First-principles data

TaC2O6 (P-1, triclinic)
functional: r2SCAN+rVV10
net magnetisation: 0.00 μB per formula unit

PrAlH6 (R-3m, rhombohedral)
functional: sX-LDA
remark: other calculations of this phase find no net moment
net magnetisation: 2.0 μB per formula unit

Cs3SbS4 (R3m, rhombohedral)
functional: r2SCAN+rVV10
net magnetisation: 0.00 μB per formula unit

V6Co5Ir (Immm)
functional: DFT-HSE06
remark: another spin order may be lower
net magnetisation: 11.97 μB per formula unit

full-Heusler ScNi2Sn
functional: BEEF-vdW
net magnetisation: 0.00 μB per formula unit

NaNi2TeO6 (C2)
functional: r2SCAN+U
net magnetisation: 0.00 μB per formula unit

TlPb3Cu2GaSiO8 (P-1)
functional: r2SCAN+U
net magnetisation: 0.00 μB per formula unit

Cs2BiGaF6 (C2/m)
functional: DFT-r2SCAN
net magnetisation: 0.00 μB per formula unit

FeTi4S8 (C2/m, monoclinic)
functional: DFT-r2SCAN
net magnetisation: 2.39 μB per formula unit

Ba4FeVO8 (Cmmm, orthorhombic)
functional: PBE+U
net magnetisation: 0.00 μB per formula unit

BSeBr (P21/c, monoclinic)
functional: r2SCAN+rVV10
net magnetisation: 0.00 μB per formula unit

NaAgSc2O4 (P-3m1, trigonal)
functional: r2SCAN+rVV10
net magnetisation: 0.00 μB per formula unit

TaSeS (P63/mmc)
functional: DFT-r2SCAN
net magnetisation: 0.00 μB per formula unit

FeCo3GeSi3 (R3)
functional: DFT-r2SCAN
remark: another spin order may be lower
net magnetisation: 3.00 μB per formula unit

YCo2Si2 (I4/mmm, tetragonal)
functional: r2SCAN+rVV10
net magnetisation: 0.00 μB per formula unit

PuCo2 (Fd-3m)
functional: rev-vdW-DF2
remark: doubtful: the run may have ended in a false, metastable or unconverged electronic or spin state
net magnetisation: 0.00 μB per formula unit

CaInPuBr6 (P-31c, trigonal)
functional: r2SCAN+U
net magnetisation: 5.00 μB per formula unit

Mg6Ni3Fe2O12 (C2/m, monoclinic)
functional: r2SCAN+U
remark: the magnetic order is undecided
net magnetisation: 8.00 μB per formula unit

Tl2SrNpBr8 (P2/m)
functional: r2SCAN+rVV10
net magnetisation: 3.0 μB per formula unit

CsKMnF4 (I4mm, tetragonal)
functional: PBEsol+U
remark: other calculations of this phase find no net moment
net magnetisation: 5.00 μB per formula unit

Mn3Fe5 (Pmm2, orthorhombic)
functional: LDA (VWN)
net magnetisation: 0.00 μB per formula unit

Fe2PtGa3 (P4/mmm, tetragonal)
functional: WC
net magnetisation: 0.00 μB per formula unit

h-HoMnO3
functional: DFT-PBE
remark: in its own antiferromagnetic order; 4f moments left out
net magnetisation: 0.00 μB per formula unit

Bi2Ge3Te6 (R3m, rhombohedral)
functional: r2SCAN+D4
net magnetisation: 0.00 μB per formula unit

CaReO3 (Pnma, orthorhombic)
functional: DFT-r2SCAN
net magnetisation: 0.00 μB per formula unit

(SOCl2)(PO2Cl3) (P1, triclinic)
functional: r2SCAN+rVV10
net magnetisation: 0.00 μB per formula unit

PrPt2In6Sn (I4/mmm, tetragonal)
functional: r2SCAN+rVV10
remark: 4f moments left out
net magnetisation: 0.00 μB per formula unit

NaPbMnF6 (P321, trigonal)
functional: DFT-r2SCAN
remark: another spin order may be lower
net magnetisation: 4.00 μB per formula unit

Mg11Mn6Fe6O32 (R32)
functional: r2SCAN+U
net magnetisation: 12.00 μB per formula unit

ScIrCoGe (F-43m, cubic)
functional: DFT-PBEsol
remark: another spin order may be lower
net magnetisation: 1.01 μB per formula unit

Al3C (R-3m, rhombohedral)
functional: DFT-r2SCAN
net magnetisation: 0.00 μB per formula unit

CsSbF6 (R-3, rhombohedral)
functional: r2SCANh
net magnetisation: 0.00 μB per formula unit